Computed values

Crystal; Symmetry; Method; Result
B2 ruthenium monoaluminide; #221; r²SCAN+SOC; unit cell volume (Z = 1) 26.58 Å³
monoclinic GeTeSe; #11; r²SCAN+rVV10; "cell volume 155.8 Å³; number of formula units Z 2"
Nb8InSb; P4/mmm; r²SCAN; "unit cell volume 187.4 Å³; number of atoms in the cell 10"
rhombohedral elemental nitrogen; #167; r²SCAN+rVV10; cell volume (hexagonal axes, 48 atoms) 967.7 Å³
rhombohedral Hf2MnFe3; #166; r²SCAN; "volume of the conventional unit cell (hexagonal axes) 262.0 Å³; number of atoms in the cell 18"
Ca3PIBr2; P4/mmm; rMS-RPBEl; "volume of the conventional unit cell (Z = 1) 226.3 Å³; volume per atom 32.32 Å³"
triclinic Cs2CdGeSO3; #1; PBEsol; unit cell volume (8 atoms) 176.9 Å³
Ni4GeSi3; Pm; PBEsol; "cell volume (8 atoms) 97.20 Å³; volume per atom 12.15 Å³"
orthorhombic sulfurous anhydride; #19; SCAN+rVV10; "unit cell volume 193.9 Å³; number of formula units Z 4"
W3P2N; P-62c; mBEEF; "volume of the unit cell 154.8 Å³; number of formula units Z 2"
orthorhombic ZrSe5; #63; rev-vdW-DF2; "unit cell volume 629.2 Å³; number of atoms in the cell 24"
zinc-blende mercury(II) selenide; -; LDA; "unit cell volume (8 atoms) 225.2 Å³; volume per atom 28.15 Å³"
tetragonal Ni2Si3; #116; MACE-MPA-0 (machine-learned potential); "conventional cell volume 251.8 Å³; number of atoms in the cell 20"
NiCu5; P-3m1; MEAM (force field); "unit cell volume 69.84 Å³; number of formula units Z 1"
monoclinic LiYb2Cl5; #15; r²SCAN; unit cell volume (32 atoms) 697.0 Å³
trigonal diyttrium trisulfide; #164; rVV10; "volume of the unit cell 127.4 Å³; number of atoms in the cell 5"
LuAlC; P21/m; PBEsol; volume of the conventional unit cell (6 atoms) 89.93 Å³
tetragonal RhPtAl2; #123; SevenNet-l3i5 (machine-learned potential); volume of the conventional unit cell (Z = 1) 56.70 Å³
orthorhombic ScCoGa; #63; PBEsol; unit cell volume (Z = 8) 348.5 Å³
RbKBaSr5; Amm2; LDA; "volume of the unit cell 795.3 Å³; number of atoms in the cell 16; volume per atom 49.70 Å³"
LaCu2Au4; P21/c; r²SCAN; "cell volume V (Z = 4) 513.5 Å³; volume per atom 18.34 Å³"
rhombohedral CuAl; #166; PET-MAD-S 1.6 (machine-learned potential); "unit cell volume (hexagonal axes, 6 atoms) 80.22 Å³; volume per atom 13.37 Å³"
rhombohedral lithium azide; #166; SCAN+rVV10; "unit cell volume (hexagonal axes) 126.3 Å³; number of formula units Z 3"
monoclinic OsGaOCl4; #12; rVV10; "cell volume V (Z = 2) 295.8 Å³; volume per atom 21.13 Å³"